formula	space group	method	result
RuPuB4	Pbam, No. 55	DFT-r2SCAN	distance to the convex hull 5 meV per atom; cohesive energy 6.32 eV/atom; Fermi-level density of states 0.35 per eV per atom; bare Sommerfeld coefficient 4.92 mJ/(mol K²); density 10.48 g/cm³; formation enthalpy with spin-orbit coupling -0.622 eV/atom
InPtCoZr	F-43m, No. 216	DFT-r2SCAN	distance to the convex hull 37 meV per atom; cohesive energy 5.29 eV/atom; Fermi-level density of states 0.27 per eV per atom; bare Sommerfeld coefficient 2.52 mJ/(mol K²); density 11.2 g/cm³; formation enthalpy with spin-orbit coupling -0.655 eV/atom
MgAg5S4	Immm, No. 71	DFT-r2SCAN	distance to the convex hull 78 meV per atom; cohesive energy 3.14 eV/atom; Fermi-level density of states 0.38 per eV per atom; bare Sommerfeld coefficient 8.9 mJ/(mol K²); density 5.94 g/cm³
MgRh4Zn2Al	P4/mmm	DFT-r2SCAN	distance to the convex hull 2 meV per atom; cohesive energy 4.41 eV/atom; Fermi-level density of states 0.37 per eV per atom; bare Sommerfeld coefficient 6.96 mJ/(mol K²); density 9.08 g/cm³
Au6Pd12Sb	R-3, No. 148	DFT-r2SCAN	distance to the convex hull 2 meV per atom; cohesive energy 3.98 eV/atom; Fermi-level density of states 0.58 per eV per atom; bare Sommerfeld coefficient 26.2 mJ/(mol K²); density 14.15 g/cm³; formation enthalpy with spin-orbit coupling -0.177 eV/atom
Zr3CoGe3	C2/m	DFT-r2SCAN	distance to the convex hull 9 meV per atom; cohesive energy 5.56 eV/atom; Fermi-level density of states 0.43 per eV per atom; bare Sommerfeld coefficient 7.07 mJ/(mol K²); density 7.50 g/cm³
Ag2TiZr2	Cmmm, No. 65	DFT-r2SCAN	distance to the convex hull 107 meV per atom; cohesive energy 4.35 eV/atom; Fermi-level density of states 0.56 per eV per atom; bare Sommerfeld coefficient 6.65 mJ/(mol K²); density 7.35 g/cm³
Ru4YAs12	Im-3, No. 204	DFT-r2SCAN	distance to the convex hull 47 meV per atom; cohesive energy 4.23 eV/atom; Fermi-level density of states 0.39 per eV per atom; bare Sommerfeld coefficient 15.6 mJ/(mol K²); density 7.48 g/cm³
AuCu5	Cmmm, No. 65	DFT-r2SCAN	distance to the convex hull 8 meV per atom; cohesive energy 3.84 eV/atom; Fermi-level density of states 0.30 per eV per atom; bare Sommerfeld coefficient 4.20 mJ/(mol K²); density 11.38 g/cm³; formation enthalpy with spin-orbit coupling -0.028 eV/atom
FeNi2Si	P4/mmm, No. 123	DFT-r2SCAN	distance to the convex hull 84 meV per atom; cohesive energy 4.98 eV/atom; Fermi-level density of states 0.35 per eV per atom; bare Sommerfeld coefficient 3.32 mJ/(mol K²); density 7.72 g/cm³
NbCo4Ni	F-43m	DFT-r2SCAN	distance to the convex hull 80 meV per atom; cohesive energy 5.01 eV/atom; Fermi-level density of states 1.18 per eV per atom; bare Sommerfeld coefficient 16.68 mJ/(mol K²); density 8.94 g/cm³
Zn6Cu6Sc	Immm, No. 71	DFT-r2SCAN	distance to the convex hull 12 meV per atom; cohesive energy 2.96 eV/atom; Fermi-level density of states 0.43 per eV per atom; bare Sommerfeld coefficient 13.0 mJ/(mol K²); density 7.75 g/cm³